Computed values

Ru4Co4Ni3Rh (space group Fmm2) by MACE-MPA-0 (machine-learned potential) => isotropic shear modulus μ (Hill approximation) 117.1 GPa, E_Hill 301.5 GPa, maximum zone-centre vibrational frequency of the computational cell 224.4 1/cm, formation energy referenced to the Pmm2 phases of RuCoNi and RuCoRh 4.915 meV atom⁻¹, polycrystalline Poisson's ratio ν (Hill average) 0.287, longitudinal wave velocity of the polycrystalline aggregate 6.195 km/s
In3GeO6 (space group Cmc21), holes by HSE06 with spin–orbit coupling => Seebeck coefficient (1e+18 cm⁻³ doping, 300 K) -1 μV/K, Seebeck coefficient (1e+19 cm⁻³ doping, 300 K) -1 μV/K, Seebeck coefficient (1e+20 cm⁻³ doping, 300 K) -1 μV/K, Seebeck coefficient (1e+21 cm⁻³ doping, 300 K) -3 μV/K
Cd1 Cr1 Mn1 S4 (space group Imma) by HSE06 => calculated band gap in one spin channel 2.13 eV
B6 Fe21 W2 (space group Fm3̄m) by r2SCAN => magnetic moment 1.60 μ_B/atom
BaCu8P4 (space group I4/m) by r2SCAN => perceptual lightness L* 69, colour parameter a* -1, b* (CIELAB color) -3, CIELAB chroma C* 3
Al1 La1 Zn1 (space group P4/nmm) by revTPSS => formation energy -0.34 eV per atom
Ag1 Au9 Mn2 (space group P4/mmm) by r2SCAN with spin–orbit coupling => MAE density 0.47 MJ/m³, magnetic anisotropy energy (MAE) 0.30 meV per magnetic atom
Cu1 Pa1 Se3 Tl1 (space group Cmcm) by r2SCAN+rVV10 => Pa-site μ_spin magnitude (incl. SOC) 0.87 Bohr magnetons
zinc tin arsenide (110) (I4̄2d)/copper indium diselenide (110) (I4̄2d) heterojunction by HSE06 (remark: not checked against measurements) => hole barrier from ZnSnAs₂ into CuInSe₂ 0.30 eV, electron barrier from CuInSe₂ into ZnSnAs₂ 0.22 eV
Cd1 In2 O6 Sn1 (space group R3) by r2SCAN+D3(BJ) => lowest ω_opt(Γ) (< 0 if imaginary) 107.7 1/cm, one-third of the trace of the high-frequency dielectric tensor 4.411, directionally averaged long-wavelength refractive index 2.100
Cu3 Se1 Ta1 Te3 (space group R3m) by r2SCAN+rVV10 => m* of holes parallel to the (001) plane 0.39 m_0, mh* along c 0.76 m_0
Al2 Cu1 V1 (space group P4/mmm) by HISS => c13 92.26 GPa, c33 252.6 GPa, c44 90.46 GPa, polycrystalline Poisson's ratio ν (Hill average) 0.234, longitudinal wave velocity of the polycrystalline aggregate 7.203 km/s, S-wave velocity of the polycrystalline material 4.247 km/s
Li31 Mg8 Mn7 N28 (space group P1) by r2SCAN => formation energy -0.69 eV per atom
cubic double perovskite Sr₂CrNbO₆ by HSE06 (remark: not the ground state) => isotropic shear modulus μ (Hill approximation) 112.9 GPa, E_Hill 280.8 GPa, c11 351.8 GPa, c12 97.78 GPa, c44 104.4 GPa, maximum site-projected spin moment 2.799 Bohr magnetons
Ba1 Mg2 P2 (space group P3̄m1) by PBEsol, with HSE06's band energies => hole transport lifetime τtr 18 fs, mobility of holes in the c direction for tetragonal, trigonal or hexagonal symmetry 33 cm²/Vs, hole mobility along the highest-mobility axis (full matrix elements) 48 cm²/Vs, magnitude of the Seebeck coefficient at a hole concentration of 10¹⁸ cm⁻³ in that model 490 μV/K, HSE06 valence-band density-of-states mass 1.00 m_0, μe ⊥ c (tetragonal, trigonal or hexagonal) 100 cm²/Vs
Al2TeS2 (space group I41md) by r2SCAN+rVV10 => magnetic moment 0.00 μ_B/atom
Cl6 Cu1 Mg1 Rb1 (space group C2) by r2SCAN+rVV10 => V/N 27.2 A^3/atom
B1 Ba1 F4 H4 O4 Rb1 Zn1 (space group I4̄) by r2SCAN => formation energy -2.27 eV per atom
Cd1 Mg1 P4 Si2 (space group I4̄) by r2SCAN with spin–orbit coupling => intrinsic conductivity normalised by the relaxation time τ at 900 K 0.00018 ×10¹⁸ per Ω m s
Se2 Te4 Ti2 Zr1 (space group P3m1), (0001) in-plane biaxial strain of +1.6%, no out-of-plane cell relaxation by rVV10 => calculated band gap 0.00 eV
boron nitride (0001) (P6₃/mmc)/titanium trisulfide (001) (P2₁/m) interface by r2SCAN+rVV10 => ideal work of separation (W_sep) 0.34 J m⁻², smallest cross-interface atomic separation 3.37 Å, interface dipole -0.11 eV
Ir1 Rh3 Sr2 (space group R3̄m) by r2SCAN => Sr 4d PDOS at EF (states/eV/Sr atom) 0.14, Rh 4d PDOS at EF (states/eV/Rh atom) 0.98, Ir 5d PDOS at EF (states/eV/Ir atom) 1.17
Cu1 Zr1 (space group P4/nmm) by r2SCAN => modulus of rigidity 49 GPa, tensile modulus 130 GPa [lab value: Cu1 Zr1 (amorphous): shear modulus 31.25 GPa (metallic glass), Young's modulus 85 GPa (metallic glass)]
In1 Pd3 Zn2 (space group P4/mmm), -2.4% strain applied along the [100] axis by r2SCAN => average DOS within approximately ±0.2 eV of the Fermi level 0.320 states/eV per atom, energy difference ΔE with respect to the unstrained lattice 0.212 meV atom⁻¹, uniaxial stress (tension positive) -0.392 GPa
Al1 C1 O1 Y1 (space group P6₃mc) by PET-MAD-S 1.6 (machine-learned potential) => bulk modulus B 156 GPa
In1 N4 Sc1 Y2 (space group Cmmm) by AM05 => electron effective mass m* 0.26 m_0
Bi6 Ca3 Hf2 Zr1 (space group C2/m) by HSE06 => V/N 29.8 A^3/atom
O1 S1 Zn2 (space group I4̄2d), electron transport by HSE06 with spin–orbit coupling => (S²σ/τ)_max at T = 300 K 1.9 ×10¹⁰ W/(m K² s), (S²σ/τ)_max at T = 600 K 5.1 ×10¹⁰ W/(m K² s), (S²σ/τ)_max at T = 900 K 9.2 ×10¹⁰ W/(m K² s)
antimony(0001) on a tantalum(V) nitride (011) (pseudobrookite structure) substrate by r2SCAN+rVV10 with HSE06 band edges => n-type Schottky barrier -0.03 eV
TaIrCo2 (space group Amm2) by vdW-DF-C09 => average DOS within approximately ±0.2 eV of the Fermi level 0.815 states/eV per atom
Na6UO6 (space group R-3) by r2SCAN => E_hull 0.0 meV atom⁻¹, cohesive energy 4.50 eV per atom, theoretical density 4.31 g cm⁻³, formation energy E_f calculated with spin–orbit coupling (SOC) -2.296 eV per atom
MoCo5 (space group Cmmm) by SevenNet-0 (machine-learned potential) (remark: without LO-TO splitting) => maximum zone-center phonon frequency (no LO-TO splitting) 260 1/cm